Compound  Symmetry  Case  Functional  Remark  Result
GaCo4La2Ge3  P-4m2, No. 115  -  DFT-r2SCAN  -  E_above_hull 92 meV/atom; cohesive energy E_c 4.56 eV per atom; Fermi-level density of states 0.69 per eV per atom; γ_band 16.2 mJ/(mol K²); mass per unit volume 7.68 g cm⁻³
rhombohedral perovskite NiPrO3  -  -  r²SCAN+U  -  E_above_hull 0.0 meV/atom; Fermi-level density of states 0.13 per eV per atom; γ_band 1.50 mJ/(mol K²); mass per unit volume 7.34 g cm⁻³; net magnetic moment excluding 4f moments 1 μB per formula unit
La6Fe2Au  Immm  -  DFT-r2SCAN  -  E_above_hull 118 meV/atom; cohesive energy E_c 4.13 eV per atom; Fermi-level density of states 0.84 per eV per atom; γ_band 17.82 mJ/(mol K²); mass per unit volume 7.21 g cm⁻³; E_form (SOC) -0.098 eV per atom
NbMo4  I4/m  (100) surface, 3.5 Å film  PBEsol+DMFT  -  electronic specific heat coefficient C_el/T 17.385 mJ/(mol K²)
Mn5Sb4  P-6m2, No. 187  -  DFT-r2SCAN  -  E_above_hull 102 meV/atom; cohesive energy E_c 3.04 eV per atom; Fermi-level density of states 0.59 per eV per atom; γ_band 12.51 mJ/(mol K²); mass per unit volume 6.80 g cm⁻³; E_form (SOC) -0.109 eV per atom
Ga9AgY2  P4/mmm, No. 123  -  DFT-r2SCAN  -  E_above_hull 97 meV/atom; cohesive energy E_c 3.36 eV per atom; Fermi-level density of states 0.26 per eV per atom; γ_band 7.4 mJ/(mol K²); mass per unit volume 6.78 g cm⁻³
MnP2S6  C2, No. 5  -  r²SCAN+rVV10  -  C_V at 50 K 36.9 J/(mol K); C_V at 100 K 95.4 J/(mol K); C_V at 200 K 160.2 J/(mol K); C_V at 298 K 188.1 J/(mol K); C_V at 600 K 214.2 J/(mol K); C_V at 1000 K 220.5 J/(mol K)
AuVS2  R-3m  -  PBEsol+DMFT  -  electronic specific heat coefficient C_el/T 7.576 mJ/(mol K²)
In2Ni3Se2 shandite  -  under biaxial strain of +1% in the (0001) plane  PBEsol+DMFT  -  electronic specific heat coefficient C_el/T 10.150 mJ/(mol K²)
SnAuBa2  P21/m, No. 11  -  DFT-r2SCAN  -  E_above_hull 73 meV/atom; cohesive energy E_c 3.43 eV per atom; Fermi-level density of states 0.60 per eV per atom; γ_band 5.68 mJ/(mol K²); mass per unit volume 6.58 g cm⁻³; E_form (SOC) -0.746 eV per atom
Co3PtPd  R3m  -  PBEsol+DMFT  -  electronic specific heat coefficient C_el/T 121.40 mJ/(mol K²)
MnLa3C3  Cmcm, No. 63  -  DFT-r2SCAN  -  E_above_hull 94 meV/atom; cohesive energy E_c 5.61 eV per atom; Fermi-level density of states 0.44 per eV per atom; γ_band 7.21 mJ/(mol K²); mass per unit volume 6.44 g cm⁻³
SnZnLi2S4  I-42m, No. 121  -  PET-OMAD-S (machine-learned potential)  -  lowest zone-center optical phonon frequency (negative if imaginary) 88.43 cm-1; direction-averaged CLTE at 300 K 10.86 10⁻⁶/K; Grüneisen parameter at 300 K 0.808; heat capacity at 300 K under constant pressure 176.16 J/(mol K); S at 298.15 K 219.84 J/(mol K)
Pa4Ce6O19  Cm, No. 8  -  DFT-r2SCAN  -  E_above_hull 32 meV/atom; cohesive energy E_c 7.45 eV per atom; Fermi-level density of states 0.55 per eV per atom; γ_band 37.4 mJ/(mol K²); mass per unit volume 8.21 g cm⁻³; E_form (SOC) -3.895 eV per atom
Ta-Ir glass (50 at.% Ir, balance Ta)  -  -  DFT-r2SCAN  a learned potential made the glass; some cells are partly ordered  DOS(E_F) 0.61 per eV per atom; unrenormalised electronic heat capacity coefficient 1.7 ×10⁻⁴ k_B/K per atom
NiCo4RhRu2  P4/mmm, No. 123  -  PBEsol+DMFT  -  electronic specific heat coefficient C_el/T 46.808 mJ/(mol K²)
Ag2PbS2  P-3m1, No. 164  -  DFT-PBEsol  -  S at 298.15 K 228.25 J/(mol K)
GaY8Sb3Te4  R-3m, No. 166  -  r²SCAN+rVV10  -  E_above_hull 4 meV/atom; cohesive energy E_c 4.97 eV per atom; Fermi-level density of states 0.26 per eV per atom; γ_band 9.8 mJ/(mol K²); mass per unit volume 5.92 g cm⁻³; E_form (SOC) -1.450 eV per atom
MoW2GeC4  P3m1, No. 156  -  PBEsol+DMFT  -  electronic specific heat coefficient C_el/T 8.592 mJ/(mol K²)
CdAg2GeTe4  I-4, No. 82  -  r²SCAN+rVV10, quasi-harmonic to first order, at constant pressure, with the electrons' part, if any  -  constant-pressure heat capacity C_p at 300 K computed with the r2SCAN functional 194.4 J/(mol K)
PtNi3Sr2Ge4  P-4m2, No. 115  -  DFT-r2SCAN  -  E_above_hull 49 meV/atom; cohesive energy E_c 4.44 eV per atom; Fermi-level density of states 0.52 per eV per atom; γ_band 12.3 mJ/(mol K²); mass per unit volume 7.82 g cm⁻³; E_form (SOC) -0.563 eV per atom
Mg2Si2As3P  C2  -  first-order quasi-harmonic phonons in HSE06 (with r²SCAN's k-mesh correction)  -  mean linear thermal expansivity α_V/3 at 300 K from HSE06 4.2 10⁻⁶/K; linear expansion coefficient α averaged over 300–1000 K with the HSE06 hybrid functional 5.0 10⁻⁶/K; average Grüneisen parameter at 300 K (HSE06) 0.53; (∂P/∂T)_V at 300 K (HSE06) 0.84 MPa/K; Reuss bound on the bulk modulus at 300 K calculated with the HSE06 hybrid functional 66.8 GPa; C_p(300 K) from HSE06 174.4 J/(mol K)
FeRhAl2  P4/mmm  -  DFT-r2SCAN  -  E_above_hull 35 meV/atom; cohesive energy E_c 4.99 eV per atom; Fermi-level density of states 0.17 per eV per atom; γ_band 1.64 mJ/(mol K²); mass per unit volume 6.83 g cm⁻³
Fe4VTi  F-43m, No. 216  -  DFT-r2SCAN  -  E_above_hull 91 meV/atom; cohesive energy E_c 4.75 eV per atom; Fermi-level density of states 1.18 per eV per atom; γ_band 16.74 mJ/(mol K²); mass per unit volume 6.88 g cm⁻³